Compound; Symmetry; System; Method; 300 K emission peak width (FWHM) for capture of a VBM hole by the +1 charge state [eV]
Ag1 In1 Mg2 Te4; I-42m, #121; Va_Te; r²SCAN+rVV10 with HSE06 band edges; 0.34